Computed values

Calculations on Ba2Pt3 in Cmce with PET-OMAD-S (machine-learned potential) yield a conventional cell volume (20 atoms) of 490.1 Å³.
Calculations on TiGa in I4_1/amd with CHGNet 0.3.0 (machine-learned potential) yield a conventional cell volume of 262.0 Å³, a number of formula units Z of 8 and a volume per atom of 16.37 Å³.
With DFT-PBE, we obtain for ZB gallium monoarsenide a conventional cell volume (8 atoms) of 189.9 Å³ and a volume per atom of 23.73 Å³.
Calculations on Ga2Al3As4Sb in R3m with DFT-PBE yield a conventional cell volume (hexagonal axes) of 745.1 Å³ and a number of formula units Z of 3.
Calculations on AlB3As4 in Imm2 with PBE+D3(BJ) yield a conventional cell volume (Z = 2) of 305.0 Å³.
Calculations on Cs2NaGaCl6 in R-3m with DFT-PBEsol yield a conventional cell volume (hexagonal axes) of 1663 Å³ and a number of atoms in the cell of 60.
Calculations on lithium scandium oxide in I4_1/amd with BEEF-vdW yield a conventional cell volume of 166.7 Å³ and a number of formula units Z of 4.
With r²SCAN+D3(BJ), we obtain for AcF2I in P-3m1 a conventional cell volume of 193.4 Å³ and a number of atoms in the cell of 8.
With DFT-PBEsol, we obtain for ScZrTaO6 in P-31c a conventional cell volume of 217.1 Å³, a number of atoms in the cell of 18 and a volume per atom of 12.06 Å³.
With r²SCAN+rVV10, we obtain for GeAs3 in R-3m a conventional cell volume (hexagonal axes, Z = 6) of 512.6 Å³ and a volume per atom of 21.36 Å³.
With DFT-r2SCAN, we obtain for CsZn(CO3)F in P3 a conventional cell volume of 116.1 Å³, a number of formula units Z of 1 and a volume per atom of 16.59 Å³.
With DFT-PBEsol, we obtain for Zr4NiGa in P4/mcc a conventional cell volume of 225.3 Å³, a number of atoms in the cell of 12 and a volume per atom of 18.78 Å³.
With r²SCAN+rVV10, we obtain for KGa2Te6Cl9 in P1 a conventional cell volume (18 atoms) of 598.1 Å³.
With MACE-MPA-0 (machine-learned potential), we obtain for LaBi2O4Cl in P4/mmm a conventional cell volume (Z = 1) of 148.0 Å³.
With DFT-r2SCAN, we obtain for Zr2TiC2 in C2/m a conventional cell volume of 291.2 Å³ and a number of formula units Z of 4.
With r²SCAN+rVV10, we obtain for Ag2Zr(PO4)2 in P-3 a conventional cell volume (13 atoms) of 182.1 Å³.
With DFT-PBEsol, we obtain for In2Au2Sn3 in I4/mmm a conventional cell volume (14 atoms) of 321.6 Å³.
With GAM, we obtain for KHTe in P1 (remark: doubtful) a conventional cell volume (6 atoms) of 191.8 Å³.
Calculations on Li2CdSnS4 in Pmn21 with DFT-r2SCAN yield a conventional cell volume of 365.4 Å³ and a number of formula units Z of 2.
Calculations on LiCuO4 in Amm2 with DFT-PBEsol yield a conventional cell volume (12 atoms) of 110.2 Å³.
With r²SCAN+rVV10, we obtain for ZrCu2Zn in Fm-3m a conventional cell volume of 231.0 Å³ and a number of atoms in the cell of 16.
Calculations on Co2TiSi2 in I4/mmm with PET-OMat-S (machine-learned potential) yield a conventional cell volume (10 atoms) of 128.5 Å³ and a volume per atom of 12.85 Å³.
With DFT-r2SCAN, we obtain for RbMn2AsPo in I4mm a conventional cell volume (10 atoms) of 289.3 Å³.
Calculations on PrMg12 in I4/mmm with DFT-r2SCAN yield a conventional cell volume (Z = 2) of 623.2 Å³.
Calculations on YCu4Zn2 in I4/mmm with DFT-r2SCAN yield a conventional cell volume of 202.1 Å³ and a number of atoms in the cell of 14.
With DFT-r2SCAN, we obtain for LiCaCu2Sb2 in P-3m1 a conventional cell volume of 121.2 Å³ and a number of atoms in the cell of 6.
Calculations on ZnGa2ZrN4 in I-4 with PBEsol0 yield a conventional cell volume of 195.2 Å³ and a number of formula units Z of 2.
Calculations on ordered Al0.25In0.25Ga0.5Sb in P222 with DFT-r2SCAN yield a conventional cell volume of 196.9 Å³, a number of atoms in the cell of 8 and a volume per atom of 24.61 Å³.
With MACE-MPA-0 (machine-learned potential), we obtain for AuNiS2 in C2/c a conventional cell volume (16 atoms) of 281.9 Å³.
With DFT-r2SCAN, we obtain for orthorhombic zinc monoarsenide a conventional cell volume of 310.8 Å³ and a number of formula units Z of 8.
Calculations on Fe6Co7 in R-3m with DFT-PBE yield a conventional cell volume (hexagonal axes) of 456.3 Å³ and a number of formula units Z of 3.
With DFT-r2SCAN, we obtain for RbCaPO4 in P2_1/m a conventional cell volume (14 atoms) of 223.2 Å³.